First-principles data

Crystal  Symmetry  Case  Functional  Remark  Result  measured
BiRhZr  F-43m, cubic  -  HSE  -  calculated least direct gap 1.73 eV; calculated band gap with spin-orbit coupling 1.26 eV; calculated least direct gap with spin-orbit coupling 1.70 eV  -
Br<sub>3</sub>K<sub>5</sub>O<sub>2</sub>Rb<sub>2</sub>  I4/mmm, tetragonal  -  r2SCAN+rVV10  -  quadrupole coupling size (O) 0.205 MHz; highest NQR line (O) 0.062 MHz  -
NH4LiZnBr4  Pna21  -  r²SCAN  -  electrons' distance to the next band at their edge 0.99 eV; holes' least distance to the next band, among the states near their edge 0.00 eV; hole mass in the lightest direction 2.40 mₑ; hole mass in the heaviest direction 10.9 mₑ; distance from the holes' edge to the other spin's 0.00 eV; holes' distance to the next band at their edge 0.03 eV  -
triclinic CaGe<sub>2</sub>O<sub>5</sub>  -  electrons  r2SCAN + spin-orbit coupling  -  highest power factor over relaxation time (300 K) 2.5 ×10¹⁰ W/(m K² s); highest power factor over relaxation time (600 K) 6.8 ×10¹⁰ W/(m K² s); highest power factor over relaxation time (900 K) 12 ×10¹⁰ W/(m K² s)  -
film of hexagonal ThNi<sub>2</sub>(10-10) on tetragonal SnO<sub>2</sub>(100)  -  -  r2SCAN+rVV10  this method failed a lab check: work of separation  work of separation 3.97 J/m²  -
Au<sub>5</sub>Cu<sub>4</sub>Ta  P4/mmm, tetragonal  -  r²SCAN  -  interband ε2 (3 eV) 8.1; interband ε2 (5 eV) 6.2  -
Al<sub>3</sub>BCa<sub>4</sub>CrO<sub>14</sub>Si  P1, triclinic  -  r2SCAN+U and HSE06  signs depend on the cell's orientation  piezoelectric strain coefficient (d11) -0.6 pC/N; piezoelectric strain coefficient (d12) -0.3 pC/N; piezoelectric strain coefficient (d13) -0.6 pC/N; piezoelectric strain coefficient (d14) -2.2 pC/N; piezoelectric strain coefficient (d15) -6.1 pC/N; piezoelectric strain coefficient (d16) 1.2 pC/N  -
Ga<sub>5</sub>InPd  P4/mmm, tetragonal  -  r²SCAN  elastically unstable  density 7.09 g/cm³  -
Ca<sub>3</sub>N<sub>4</sub>W  Pnma, orthorhombic  -  r²SCAN  -  energy above hull 0.0 meV/atom; cohesive energy 5.44 eV/atom; density 4.83 g/cm³; formation energy with spin-orbit coupling -1.267 eV/atom  -
Co5RhIr4  P-1  -  r²SCAN  -  states at Fermi level with spin-orbit coupling 0.81 per eV per atom; cohesive energy with spin-orbit coupling 5.34 eV/atom  -
Ag<sub>2</sub>O<sub>5</sub>Si<sub>2</sub>  Pbcn, orthorhombic  -  r2SCAN + spin-orbit coupling  -  undoped Seebeck coefficient with scattering by density of states (900 K) -913 μV/K  -
AgAuCaLa  F-43m, cubic  -  r²SCAN  -  states at the Fermi level per eV per atom of its element (Ca 3d) 0.44; states at the Fermi level per eV per atom of its element (La 5d) 1.22; states at the Fermi level per eV per atom of its element (La 4f) 0.15; states at the Fermi level per eV per atom of its element (Ag 4d) 0.054; states at the Fermi level per eV per atom of its element (Au 5d) 0.070  -
Ag<sub>2</sub>SbSe<sub>3</sub>  Pnma, orthorhombic  (011) facet  r2SCAN+rVV10  -  surface energy 0.5 J/m2  -
CoCrF<sub>5</sub>  Immm, orthorhombic  -  HSE  -  sizes of the largest moments within atomic spheres (Co) 2.60 μB; sizes of the largest moments within atomic spheres (Cr) 2.38 μB  -
C3H4AgN3  No. 33  p-type carriers  r2SCAN + spin-orbit coupling  -  highest power factor over relaxation time (300 K) 9.3 ×10¹⁰ W/(m K² s); highest power factor over relaxation time (600 K) 8.6 ×10¹⁰ W/(m K² s); highest power factor over relaxation time (900 K) 8.4 ×10¹⁰ W/(m K² s)  -
MnTe<sub>3</sub>Y  P2<sub>1</sub>/m, monoclinic  -  r2SCAN+rVV10  -  states at the Fermi level per eV per atom of its element (Y 4d) 0.19; states at the Fermi level per eV per atom of its element (Mn 3d) 0.20; states at the Fermi level per eV per atom of its element (Te 5s) 0.015; states at the Fermi level per eV per atom of its element (Te 5p) 0.38  -
Co<sub>2</sub>CrMgP<sub>2</sub>  P2<sub>1</sub>/m, monoclinic  (10-1) facet  r²SCAN  -  work function 3.9 eV  -
BiCoMg<sub>14</sub>  P-6m2, hexagonal  -  r²SCAN  -  log moment slope with log volume 0.36; hydrostatic bulk modulus 42.2 GPa  -
HoAl3Cl12  P3112  -  r2SCAN+rVV10  -  energy of formation -2.0 eV/atom  -
AlCo<sub>2</sub>La  R-3m, rhombohedral  lattice parameters set to LaPd<sub>2</sub>Al values  GGA-PBEsol  -  net moment 0.3 μB/atom  -
BaAl2O4  P212121  (101) surface, ending in O over 2 Al, from the bulk band edges  r²SCAN  -  surface ionization energy 6.9 eV  -
Ag(001) on KCl(001) (rock salt structure)  -  -  r2SCAN+rVV10  this method failed a lab check: a work of adhesion's change between two substrates  work of separation 0.37 J/m²; work of adhesion (at most twice the metal's surface energy) 0.37 J/m²; contact angle 136 degrees  -
Al9Si2O16(BO3)  Cm  -  r²SCAN  -  elastic constant (C44) 111 GPa; elastic constant (C55) 82.1 GPa; elastic constant (C66) 81.8 GPa; elastic constant (C15) -13.9 GPa; elastic constant (C25) 1.9 GPa; elastic constant (C35) -9.7 GPa  -
NaTaN2  R-3m  -  r2SCAN + spin-orbit coupling  -  undoped conductivity over relaxation time (900 K) 0.00083 ×10¹⁸ per Ω m s  -
NNaO  P2<sub>1</sub>/c, monoclinic  -  r²SCAN  -  bulk over shear modulus 2.07; longitudinal sound speed 5.42 km/s; transverse sound speed 2.94 km/s; mean sound speed 3.28 km/s; Debye temperature 432 K; minimum lattice thermal conductivity 1.2 W/(m K)  -
amorphous SiO2  -  O vacancy, mean over sites  HSE  this method failed its lab check; a learned potential made the glass; HSE06 spreads holes too much in silica  effective correlation energy U (charge +1) -1.25 eV; effective correlation energy U (charge 0) 5.58 eV; effective correlation energy U (charge -1) -0.43 eV  -
Bi<sub>14</sub>O<sub>24</sub>W  P1, triclinic  -  r2SCANh  -  calculated band gap 3.9 eV  -
antifluorite dimagnesium stannide  Fm-3m, cubic  -  LDA  -  calculated band gap 0.0 eV  band gap 0.33 eV (0 K, indirect)
ordered CaCd<sub>0.5</sub>Zn<sub>0.5</sub>SeS  C2, monoclinic  -  vdW-DF  -  mean electron mass 0.23 m_e  -
Ge<sub>6</sub>Mn<sub>6</sub>Y  P6/mmm, hexagonal  -  r²SCAN  -  field gradient Vzz (Y) -1.04 ×10²¹ V/m²; field gradient's asymmetry (Y) 0.00; field gradient Vzz (Mn) -4.20 ×10²¹ V/m²; field gradient's asymmetry (Mn) 0.71; quadrupole coupling size (Mn) 33.5 MHz; highest NQR line (Mn) 9.30 MHz  -
calcium selenogallate  Cccm, orthorhombic  -  r2SCAN+rVV10 shifted to the HSE06 gap  -  refractive index at 589 nm (along a) 2.83; refractive index at 589 nm (along b) 2.58; refractive index at 589 nm (along c) 2.58  -
CoGaMnV  F-43m, cubic  nonmagnetic calculation  r²SCAN  -  bulk modulus 236 GPa  -